Computed values

## SrZnBi2 in Cmcm, (041) surface
r²SCAN+rVV10 results
work function: 4.00 eV

## TiIrPtAl in I-4m2, (101) surface, ending in Ti over Ir
r²SCAN results
work function: 3.00 eV

## Pb₃Co₂La₉ (0001) in No. 164, without spin polarization
r²SCAN results
work function: 2.81 eV

## AgPd₂Mg₇ (112̄0) in No. 156, film thickness 9.2 Å
optPBE-vdW results
work function: 3.71 eV